Computed values

orthorhombic BeZn₂Te₃ (space group Imm2) by r2SCAN -> unit cell volume 317.6 Å³, number of atoms in the cell 12
monoclinic FePO₄ (iron phosphate) (space group Pc) by r2SCAN+U -> conventional cell volume 193.8 Å³, number of formula units Z 2
monoclinic AgCdInS₃ (space group Cm) by PET-OMat-S (machine-learned potential) -> cell volume V (Z = 2) 307.0 Å³
trigonal YSc₂N₃ (space group P-3m1) by PBEsol -> unit-cell volume 73.03 Å³, number of formula units Z 1
trigonal TiMoTe₃F (space group P3m1) by r2SCAN+rVV10 -> volume of the unit cell 134.8 Å³, number of formula units Z 1, volume per atom 22.46 Å³
cubic Ni₃Al (trinickel aluminide) (space group Fm-3m) by LDA -> cell volume V 169.8 Å³, number of formula units Z 4
tetragonal VWRh₆ (space group P4/mmm) by r2SCAN -> cell volume V 110.2 Å³, number of atoms in the cell 8
tetragonal SrPtSn₂Ge (space group I4mm) by SG4 -> unit cell volume 236.3 Å³, number of atoms in the cell 10